Simulation summary

DFT (r2SCAN) predicts that HgGa₄As₄S (space group R3m, no. 160) has a cell volume per atom of 23.3 A^3/atom.
r2SCAN+U gives CsSr₂NpO₅ (space group Immm, no. 71) a Np-site μ_spin magnitude (incl. SOC) of 1.72 μB.
DFT (r2SCAN) gives CaYMg₂Au₄ (space group R3̄m, no. 166) an interband contribution to ε2 at 3 eV of 4.2 and an interband contribution to ε2 at 5 eV of 4.8.
DFT (r2SCAN) gives monoclinic trinickel tetraselenide a magnetic moment per atom of 0.06 μB/atom.
r2SCAN+rVV10 predicts that BaSb₂As (space group C2/m, no. 12) has a compression modulus of 35 GPa.
DFT (r2SCAN) predicts that Ni₂IrZn₈ (space group Cmmm, no. 65) has a real permittivity ε′ at 633 nm of -9.1 and an absorptive part ε2 of the complex permittivity for 633 nm light of 13.
DFT-LDA predicts that CoSnSi (space group F4̄3m, no. 216) has a C44 of 39.12 GPa, a νH of 0.353, a polycrystalline P-wave velocity of 5.146 km/s, a polycrystalline shear wave velocity of 2.455 km/s and a Debye temperature (elastic) of 330.5 K.
AM05 gives Al3B4Sb5As2 (space group Imm2) an average DOS within approximately ±0.4 eV of the Fermi level of 0.072 states/eV per atom.
r2SCAN+rVV10 predicts that the (0001) surface of Ca4MgTe5 (space group R-3m) (ending in half a plane of Mg over Te) has a surface energy per unit area of 0.63 J m-2.
DFT (r2SCAN) predicts that a disordered solid solution of Sc₂S₂.₆₅Se₀.₃₅ (space group Fddd, no. 70) has a ΔE_mix of 2.8 meV atom⁻¹, a solid-solution interaction parameter W of 0.046 eV per shared site, a volumetric mass density of 3.10 g/cm^3 and an excess volume over the linear Vegard interpolation between end members of 0.0 %.
r2SCAN with HSE06 band edges predicts that GaN(0001̄) covered by TiSi₂ (remark: this method failed its lab check) has an electron Schottky barrier of 0.52 eV and a hole Schottky barrier of 2.64 eV.
DFT (r2SCAN) predicts that Dy₃TaO₇ (space group C222₁, no. 20) has an average Bader volume per Dy atom of 13.5 Å³, an average Bader volume per Ta atom of 8.9 Å³ and an average Bader volume per O atom of 13.8 Å³.
rSCAN predicts that Hf3Sb (space group Pm-3m) has a cell volume per atom of 21.2 A^3/atom.
hybrid DFT (HSE06) predicts that Zr₃Fe₂Au (space group P4/mmm, no. 123) has an average DOS within approximately ±0.2 eV of the Fermi level of 0.421 states/eV per atom.
mBEEF predicts that LaCu2Ga (space group R-3m) has a heat of formation of -0.40 eV atom⁻¹.
DFT (r2SCAN) gives Ag6Ga3Al2 (space group R-3m) a real permittivity ε′ at 633 nm of -22 and an absorptive part ε2 of the complex permittivity for 633 nm light of 19.
DFT (PBEsol) predicts that Cu2P (space group Fm-3m) has a heat of formation of -0.12 eV atom⁻¹.
DFT (r2SCAN) gives crystalline Al₃Re on an a-ZrO₂ substrate (remark: a learned potential made the glass) a Φm of the separated electrode of 4.286 eV and an unrelaxed Wad of 2.644 J m-2.
DFT (r2SCAN) predicts that HfRh₄Si₂ (space group Pnma, no. 62) has a Drude plasma frequency of 1.98 eV, a Fermi-surface rms average of vF of 2.12 ×10⁵ m/s, an interconnect figure of merit ρλ of 28.7 ×10⁻¹⁶ Ω m², a minimum plasma frequency of 1.23 eV, a highest plasma frequency ωp in any direction of 2.59 eV and a ρλ product along the best axis of 17.9 ×10⁻¹⁶ Ω m².
DFT (r2SCAN) gives Cs₂SnF₄ (space group Cmcm, no. 63) an elastic stiffness C44 of 7.6 GPa, an elastic stiffness C55 of 5.3 GPa and an elastic stiffness C66 of 10.9 GPa.
DFT (r2SCAN) predicts that Rb₂BaNp₂O₇ (space group I4/mmm, no. 139) has a ΔE_hull of 9 meV atom⁻¹, an E_coh per atom of 5.68 eV atom⁻¹, a volumetric mass density of 6.86 g/cm^3 and a formation energy E_f calculated with spin–orbit coupling (SOC) of -3.025 eV atom⁻¹.
r2SCAN+U predicts that Sr₂MnSn₂O₈ (space group C2/m, no. 12) has a highest spin moment in any atom-centred sphere of 2.68 μB.
HSE12s predicts that Al substituting for Zn in Cu2ZnSnO4 (space group Pmm2) (1 in 4) has a net μ_spin per cell of 3 μB and a maximum atom-resolved spin moment of 0.790 μB.
r2SCAN+rVV10 shifted to the HSE06 gap gives C8H16Br2CuN8O2 (space group P21/c) a n(0) of 1.69, a clamped-ion dielectric permittivity ε(∞) of 2.87, a refractive index at a wavelength of 589 nm of 1.73, a long-wavelength birefringence of 0.084, a birefringence at 589 nm of 0.104 and an Abbe number of 25.
DFT (PBEsol) gives a neutral Pd vacancy in MoPd4 (space group I4/m) (30-atom cell, Pd-rich) a ΔEf of 2.00 eV.
hybrid DFT (HSE06) predicts that NaLiTa₂S₄ (space group P3̄m1, no. 164) has a computed Eg of 1.07 eV.
DFT (r2SCAN) predicts that ScZr₂Ni₄Ge₂Si₂ (space group Immm, no. 71) has an unscreened Drude plasma frequency ħω_p of 2.37 eV, a lowest principal unscreened plasma frequency of 1.49 eV, a lowest plasmon energy of 17.76 eV, a solar absorptance αs (opaque) of 49 %, a light transmittance τv of a 10 nm layer of 23 % and a hyperbolic bandwidth of 0.00 eV.
r2SCAN+rVV10 predicts that cesium nonachlorodithallate(III) (space group R3̄c, no. 167) has a principal component of the electric field gradient at the cesium site of 1.36 ×10²¹ V/m², a quadrupole asymmetry parameter for cesium of 0.22, a Cs quadrupolar coupling magnitude of 0.113 MHz, a frequency of the uppermost Cs NQR line of 0.024 MHz, a principal component of the electric field gradient at the thallium site of 12.0 ×10²¹ V/m² and a quadrupole asymmetry parameter for thallium of 0.00.
r2SCAN+rVV10 predicts that LaYCu₂Bi₄ (space group P4mm, no. 99) has a volumetric mass density of 9.76 g/cm^3.
r2SCAN+rVV10 gives K₂HoYTe₄ (space group P2/m, no. 10) a heat of formation of -1.66 eV atom⁻¹.
DFT (r2SCAN) gives La₂InSi₂ (space group Pbam, no. 55) a heat of formation of -0.77 eV atom⁻¹.
HSE06 + SOC gives Bi₄Te₃S₃ (space group R3m, no. 160) an intrinsic σ/τ at 300 K of 0.46 ×10¹⁸ per Ω m s, an intrinsic σ/τ at 600 K of 1.3 ×10¹⁸ per Ω m s and an intrinsic σ/τ at 900 K of 2.2 ×10¹⁸ per Ω m s.